Computed values

formula	space group	functional	remark	result
CdCu2SiSe2S2	C2, #5	r²SCAN+SOC	The undoped crystal's own electrons and holes change the coefficient by 10 μV/K or more up to 10¹⁸ per cm³ at 900 K, and the second set's often at heavier doping and lower temperature too. Those values hang on the gap, and on giving electrons and holes the same relaxation time. r2SCAN usually makes a gap too narrow. HSE06 gives these bands a gap of 1.85 eV	intrinsic S at T = 600 K (DOS scattering model) -870 μV K⁻¹; intrinsic S at T = 900 K (DOS scattering model) -560 μV K⁻¹
CaSr2BaSb2O	I4mm, #107	HSE06+SOC	-	intrinsic S at T = 600 K (DOS scattering model) -696 μV K⁻¹; intrinsic S at T = 900 K (DOS scattering model) -501 μV K⁻¹
ordered HgGe0.5Si0.5P2	I-4, #82	r²SCAN+SOC	The undoped crystal's own electrons and holes change the coefficient by 10 μV/K or more up to 10¹⁸ per cm³ at 900 K, and the second set's often at heavier doping and lower temperature too. Those values hang on the gap, and on giving electrons and holes the same relaxation time. r2SCAN usually makes a gap too narrow. HSE06 gives these bands a gap of 1.43 eV	intrinsic S at T = 600 K (DOS scattering model) -752 μV K⁻¹; intrinsic S at T = 900 K (DOS scattering model) -510 μV K⁻¹
InMg2AgSe4	Cm, #8	HSE06+SOC	-	intrinsic S at T = 600 K (DOS scattering model) -943 μV K⁻¹; intrinsic S at T = 900 K (DOS scattering model) -625 μV K⁻¹
SnHgAg2SeS3	Cm, #8	HSE06+SOC	-	intrinsic S at T = 600 K (DOS scattering model) -680 μV K⁻¹; intrinsic S at T = 900 K (DOS scattering model) -442 μV K⁻¹
HfScAgS4	Imma, #74	r²SCAN+SOC	The undoped crystal's own electrons and holes change the coefficient by 10 μV/K or more up to 10¹⁸ per cm³ at 900 K, and the second set's often at heavier doping and lower temperature too. Those values hang on the gap, and on giving electrons and holes the same relaxation time. r2SCAN usually makes a gap too narrow. HSE06 gives these bands a gap of 1.55 eV	intrinsic S at T = 600 K (DOS scattering model) -486 μV K⁻¹; intrinsic S at T = 900 K (DOS scattering model) -312 μV K⁻¹
ZrPtGe	Pnma	HSE06+SOC	-	intrinsic S at T = 300 K (DOS scattering model) -19 μV K⁻¹; intrinsic S at T = 600 K (DOS scattering model) -31 μV K⁻¹; intrinsic S at T = 900 K (DOS scattering model) -35 μV K⁻¹
zinc indium telluride (ZnIn2Te4)	P-42m, #111	HSE06+SOC	-	intrinsic S at T = 600 K (DOS scattering model) -538 μV K⁻¹; intrinsic S at T = 900 K (DOS scattering model) -474 μV K⁻¹
CaPtSi3	I4mm	r²SCAN+SOC	The undoped crystal's own electrons and holes change the coefficient by 10 μV/K or more up to 10²¹ per cm³ at 300 K, up to 10²¹ at 600 K and up to 10²¹ at 900 K, and the second set's often at heavier doping and lower temperature too. Those values, of which some even have their sign reversed, hang on the overlap, and on giving electrons and holes the same relaxation time	intrinsic S at T = 300 K (DOS scattering model) -4 μV K⁻¹; intrinsic S at T = 600 K (DOS scattering model) -5 μV K⁻¹; intrinsic S at T = 900 K (DOS scattering model) -7 μV K⁻¹
yttrium sesquichloride (Y2Cl3)	C2/m, #12	r²SCAN+SOC	The undoped crystal's own electrons and holes change the coefficient by 10 μV/K or more up to 10¹⁸ per cm³ at 600 K and up to 10²⁰ at 900 K, and the second set's often at heavier doping and lower temperature too. Those values, of which some even have their sign reversed, hang on the gap, and on giving electrons and holes the same relaxation time. r2SCAN usually makes a gap too narrow. HSE06 gives these bands a gap of 1.22 eV	intrinsic S at T = 600 K (DOS scattering model) -599 μV K⁻¹; intrinsic S at T = 900 K (DOS scattering model) -419 μV K⁻¹
ordered ZnSn0.5Ge0.5As2	I-4, #82	r²SCAN+SOC	The undoped crystal's own electrons and holes change the coefficient by 10 μV/K or more up to 10¹⁸ per cm³ at 600 K and up to 10¹⁹ at 900 K, and the second set's often at heavier doping and lower temperature too. Those values, of which some even have their sign reversed, hang on the gap, and on giving electrons and holes the same relaxation time. r2SCAN usually makes a gap too narrow. HSE06 gives these bands a gap of 0.82 eV	intrinsic S at T = 300 K (DOS scattering model) -591 μV K⁻¹; intrinsic S at T = 600 K (DOS scattering model) -274 μV K⁻¹; intrinsic S at T = 900 K (DOS scattering model) -180 μV K⁻¹
HgIn2S4	Fd-3m	r²SCAN+SOC	The undoped crystal's own electrons and holes change the coefficient by 10 μV/K or more up to 10¹⁹ per cm³ at 900 K, and the second set's often at heavier doping and lower temperature too. Those values hang on the gap, and on giving electrons and holes the same relaxation time. r2SCAN usually makes a gap too narrow. HSE06 gives these bands a gap of 1.42 eV	intrinsic S at T = 600 K (DOS scattering model) -655 μV K⁻¹; intrinsic S at T = 900 K (DOS scattering model) -398 μV K⁻¹
LiSi2B	P42/nmc	r²SCAN+SOC	-	intrinsic S at T = 900 K (DOS scattering model) 688 μV K⁻¹
rhombohedral indium monoselenide	-	r²SCAN+SOC	The undoped crystal's own electrons and holes change the coefficient by 10 μV/K or more up to 10¹⁸ per cm³ at 900 K, and the second set's often at heavier doping and lower temperature too. Those values hang on the gap, and on giving electrons and holes the same relaxation time. r2SCAN usually makes a gap too narrow. HSE06 gives these bands a gap of 1.13 eV	intrinsic S at T = 600 K (DOS scattering model) -670 μV K⁻¹; intrinsic S at T = 900 K (DOS scattering model) -457 μV K⁻¹
rhodium silicide (RhSi)	P2_1/c, #14	r²SCAN+SOC	The undoped crystal's own electrons and holes change the coefficient by 10 μV/K or more up to 10²⁰ per cm³ at 300 K, up to 10²¹ at 600 K and up to 10²¹ at 900 K, and the second set's often at heavier doping and lower temperature too. Those values, of which some even have their sign reversed, hang on the overlap, and on giving electrons and holes the same relaxation time. HSE06 gives these bands no gap	intrinsic S at T = 300 K (DOS scattering model) 7 μV K⁻¹; intrinsic S at T = 600 K (DOS scattering model) 19 μV K⁻¹; intrinsic S at T = 900 K (DOS scattering model) 21 μV K⁻¹
wurtz-stannite CdCu2SiSe4	-	r²SCAN+SOC	The undoped crystal's own electrons and holes change the coefficient by 10 μV/K or more up to 10¹⁸ per cm³ at 900 K, and the second set's often at heavier doping and lower temperature too. Those values hang on the gap, and on giving electrons and holes the same relaxation time. r2SCAN usually makes a gap too narrow. HSE06 gives these bands a gap of 1.53 eV	intrinsic S at T = 600 K (DOS scattering model) -646 μV K⁻¹; intrinsic S at T = 900 K (DOS scattering model) -418 μV K⁻¹
LiAsSe2	Cc	r²SCAN+SOC	The undoped crystal's own electrons and holes change the coefficient by 10 μV/K or more up to 10¹⁹ per cm³ at 900 K, and the second set's often at heavier doping and lower temperature too. Those values, of which some even have their sign reversed, hang on the gap, and on giving electrons and holes the same relaxation time. r2SCAN usually makes a gap too narrow. HSE06 gives these bands a gap of 1.21 eV	intrinsic S at T = 600 K (DOS scattering model) -668 μV K⁻¹; intrinsic S at T = 900 K (DOS scattering model) -512 μV K⁻¹
Cu2CdSiSe3S	Cm	r²SCAN+SOC	The undoped crystal's own electrons and holes change the coefficient by 10 μV/K or more up to 10¹⁸ per cm³ at 900 K, and the second set's often at heavier doping and lower temperature too. Those values hang on the gap, and on giving electrons and holes the same relaxation time. r2SCAN usually makes a gap too narrow. HSE06 gives these bands a gap of 1.64 eV	intrinsic S at T = 600 K (DOS scattering model) -729 μV K⁻¹; intrinsic S at T = 900 K (DOS scattering model) -465 μV K⁻¹
Ca4PNSe	Cmcm, #63	r²SCAN+SOC	-	intrinsic S at T = 600 K (DOS scattering model) -626 μV K⁻¹; intrinsic S at T = 900 K (DOS scattering model) -474 μV K⁻¹
AlCa3As3	Pnma, #62	r²SCAN+SOC	The undoped crystal's own electrons and holes change the coefficient by 10 μV/K or more up to 10¹⁸ per cm³ at 900 K, and the second set's often at heavier doping and lower temperature too. Those values hang on the gap, and on giving electrons and holes the same relaxation time. r2SCAN usually makes a gap too narrow. HSE06 gives these bands a gap of 1.26 eV	intrinsic S at T = 600 K (DOS scattering model) -612 μV K⁻¹; intrinsic S at T = 900 K (DOS scattering model) -518 μV K⁻¹
InTeSe3	P2_1/m, #11	HSE06+SOC	-	intrinsic S at T = 300 K (DOS scattering model) -5 μV K⁻¹; intrinsic S at T = 600 K (DOS scattering model) -11 μV K⁻¹; intrinsic S at T = 900 K (DOS scattering model) -17 μV K⁻¹
LaAuGe	P63mc	r²SCAN+SOC	The undoped crystal's own electrons and holes change the coefficient by 10 μV/K or more up to 10²⁰ per cm³ at 300 K, up to 10²⁰ at 600 K and up to 10²¹ at 900 K, and the second set's often at heavier doping and lower temperature too. Those values, of which some even have their sign reversed, hang on the overlap, and on giving electrons and holes the same relaxation time. r2SCAN can close a real gap	intrinsic S at T = 300 K (DOS scattering model) 53 μV K⁻¹; intrinsic S at T = 600 K (DOS scattering model) 85 μV K⁻¹; intrinsic S at T = 900 K (DOS scattering model) 75 μV K⁻¹
Sn3Mg5K2	I4/mmm, #139	r²SCAN+SOC	The undoped crystal's own electrons and holes change the coefficient by 10 μV/K or more up to 10²¹ per cm³ at 300 K, up to 10²¹ at 600 K and up to 10²¹ at 900 K, and the second set's often at heavier doping and lower temperature too. Those values, of which some even have their sign reversed, hang on the overlap, and on giving electrons and holes the same relaxation time. r2SCAN can close a real gap. HSE06 gives these bands no gap	intrinsic S at T = 300 K (DOS scattering model) -24 μV K⁻¹; intrinsic S at T = 600 K (DOS scattering model) -71 μV K⁻¹; intrinsic S at T = 900 K (DOS scattering model) -83 μV K⁻¹
TiP-type HfAs	P63/mmc	r²SCAN+SOC	The undoped crystal's own electrons and holes change the coefficient by 10 μV/K or more up to 10²¹ per cm³ at 300 K, up to 10²¹ at 600 K and up to 10²¹ at 900 K, and the second set's often at heavier doping and lower temperature too. Those values, of which some even have their sign reversed, hang on the overlap, and on giving electrons and holes the same relaxation time. r2SCAN can close a real gap. HSE06 gives these bands no gap	intrinsic S at T = 900 K (DOS scattering model) -5 μV K⁻¹